Computed values

| Crystal | Space group | Functional | Remark | Result |
|---|---|---|---|---|
| hexagonal potassium octafluorotantalate(V) | P6_3mc | r²SCAN | - | ε_∞ 2.13; ionic permittivity 3.76; refractive index 1.46; optical birefringence 0.004; sub-bandgap reflectance 0.035; high-frequency polarizability α_∞ 12.0 Å³ per formula unit |
| monoclinic Ir3Rh3W2 | Pm | r²SCAN | - | Fermi-level DOS projected onto W 5d orbitals (per eV per W atom) 0.49; Fermi-level DOS projected onto Rh 4d orbitals (per eV per Rh atom) 0.69; Fermi-level DOS projected onto Ir 5d orbitals (per eV per Ir atom) 0.59 |
| melt-quenched amorphous Si0.62P0.3Y0.08O2.11 | - | r2SCAN+rVV10 | a learned potential made the glass | harmonic specific heat at 500 K 0.901 kJ/(kg K); harmonic specific heat at 600 K 0.960 kJ/(kg K) |
| monoclinic Pb2NbO8Se2Cl | P2_1 | RPBE | it relaxed far from the starting structure | lattice parameter along the a axis 9.449 angstrom; b lattice parameter 5.599 angstrom; lattice constant c 11.268 angstrom; lattice parameter β 113.73 deg |